First-principles data

Calculations on Ca10V6O25 (space group P-6) with DFT (r2SCAN) yield a calculated band gap of 2.7 eV.
With r²SCAN+D3(BJ), we obtain for H$_{2}$InI$_{5}$ (space group No. 1) a lattice constant a of 5.924 Å, a lattice constant b of 7.493 Å, a lattice constant c of 7.613 Å, a density of 4.297 g/cm³, a mean distance to the nearest neighbour of 2.119 Å and a mean distance from I to its nearest neighbour of 2.165 Å.
With r²SCAN+rVV10 with HSE06 band edges, we obtain for S vacancy in Hf3ZrS8 (space group R-3m) (site 18h at 0.17 0.83 0.09, in the growth that favours it most) (remark: further charges may be stable) a formation energy with Fermi level in mid gap of 1.18 eV.
Calculations on Ca$_{3}$Co(SeO$_{3}$)$_{4}$ (space group No. 88) with r²SCAN+U yield a highest phonon frequency of 862 cm-1, a mean phonon frequency of 342 cm-1, a Debye temperature of the mean phonon frequency of 657 K, a widest phonon gap of 158 cm-1, a zero point energy of 63.7 meV/atom and an isochoric specific heat at 298 K of 0.560 J/(g K).
With r²SCAN+rVV10, we obtain for intermetallic Ru$_{4}$ZnGa$_{2}$Sn (space group No. 123) (remark: the magnetic order is undecided) a largest atomic moment of 0.21 μB, a magnetisation of 0.09 T, a size of the spin polarisation at Fermi level of 23 % and a lead of parallel spins over the best other order of 2 meV per magnetic atom.
Calculations on CuAu2Zn (space group P4/mmm) with DFT (r2SCAN) yield a states at Fermi level with spin-orbit coupling of 0.27 per eV per atom.
Calculations on AuIrTe$_{4}$ (gold iridium telluride) (space group No. 10) with r²SCAN+rVV10 yield an electrons per atom (filled shells, Te 5p) of 4.1 and a band centre from the Fermi level (filled shells, Te 5p) of -3.76 eV.
With hybrid DFT (HSE06), we obtain for Pb on Hf's site in amorphous La2Hf2O7 (remark: this method missed its lab check; a learned potential made the glass; only 2 of 6 sites gave a value) a standard deviation over sites of the vertical level above valence band (charge +1 to 0) of 0.27 eV.
Calculations on SrBiO2Cl (space group Cmcm) with DFT (r2SCAN) yield a gap slope with pressure of 12.1 meV/GPa, a calculated gap slope with log volume of -0.50 eV, a calculated least direct gap slope with log volume of -2.02 eV and a hydrostatic bulk modulus of 41.7 GPa.
With rVV10, we obtain for LiYI$_{4}$ (lithium yttrium iodide) (space group No. 10) a volume of 37 Å³ per atom.
With DFT (r2SCAN), we obtain for lithium calcium silicate (space group No. 121) a largest shear thickness coupling k2 of 13.7 %, a largest clamped film e31f of 1.41 C/m² and a largest harvesting figure of 18.8 GPa.
With MACE-MPA-0 (machine-learned potential), we obtain for CsIn$_{3}$Br$_{4}$ (cesium indium bromide) (space group No. 65) a shear modulus (Hill average) of 5.56 GPa, a Young's modulus (Hill average) of 14.85 GPa, a Poisson's ratio (Hill average) of 0.335, a longitudinal speed of sound in a polycrystal of 2.360 km/s, a transverse speed of sound in a polycrystal of 1.175 km/s and an elastic Debye temperature of 113.8 K.
Calculations on an AlSb(110)/Gd$_{3}$NbO$_{7}$(100) stack with r²SCAN+rVV10 with HSE06 band edges (remark: 4f levels left out) yield a valence offset (film less substrate) of 3.51 eV and a conduction offset (film less substrate) of 0.80 eV.
Calculations on ordered Hf$_{0.5}$Zr$_{0.5}$NI$_{0.5}$Br$_{0.5}$ (space group No. 11) with hybrid DFT (HSE06) yield a calculated least direct gap of 2.77 eV.
With DFT (r2SCAN), we obtain for Sc3Pd2Ag3 (space group P-62m) a bulk modulus of 97 GPa.
Calculations on IrGe$_{2}$ (iridium germanide) (space group No. 58) with DFT (r2SCAN) yield an elastic constant (C11) of 293 GPa, an elastic constant (C12) of 147 GPa, an elastic constant (C13) of 88.8 GPa, an elastic constant (C22) of 234 GPa, an elastic constant (C23) of 72.3 GPa and an elastic constant (C33) of 247 GPa.
Calculations on PuAsN (space group Cmcm) with DFT (r2SCAN) yield a states at Fermi level with spin-orbit coupling of 0.40 per eV per atom.
With HSE06+SOC, we obtain for Ag$_{2}$SnSeS$_{2}$ (space group No. 36) a undoped conductivity over relaxation time (600 K) of 0.00024 ×10¹⁸ per Ω m s and a undoped conductivity over relaxation time (900 K) of 0.013 ×10¹⁸ per Ω m s.
With DFT (r2SCAN), we obtain for Au2CuGe (space group P4/mmm) a calculated band gap with spin-orbit coupling of 0.00 eV.
With r²SCAN+D3(BJ), we obtain for a neutral Au-on-Rh antisite defect ($\mathrm{Au_{Rh}}$) in AuRhO$_{2}$ (gold rhodium oxide) (space group No. 194) (pure-element reservoirs, 32-atom supercell) a formation energy of 3.6 eV.
With r²SCAN with HSE06 band edges, we obtain for In on V's site in InVO4 (space group Cmcm) (in the growth that favours it most) a formation energy with Fermi level at valence band top (charge +4) of -0.03 eV, a formation energy with Fermi level at valence band top (charge +3) of -0.55 eV, a formation energy with Fermi level at valence band top (charge +2) of -0.10 eV, a formation energy with Fermi level at valence band top (charge +1) of 1.65 eV, a formation energy with Fermi level at valence band top (charge -1) of 6.82 eV and a formation energy with Fermi level at valence band top (charge -2) of 9.40 eV.
With r²SCAN+rVV10, we obtain for Sr$_{4}$As$_{2}$O (space group No. 139) a vibrational free energy (50 K) of 25 meV/atom, a vibrational free energy (100 K) of 20 meV/atom, a vibrational free energy (200 K) of -5 meV/atom, a vibrational free energy (298 K) of -41 meV/atom, a vibrational free energy (600 K) of -195 meV/atom and a vibrational free energy (1000 K) of -458 meV/atom.
With r²SCAN+rVV10, we obtain for Th5CoSb3 (space group P63/mcm) a shear modulus of 38 GPa and a Young's modulus of 100 GPa.
With DFT (r2SCAN), we obtain for intermetallic Mg$_{3}$Au$_{2}$Zn$_{4}$ (space group No. 12) a states at Fermi level with spin-orbit coupling of 0.32 per eV per atom.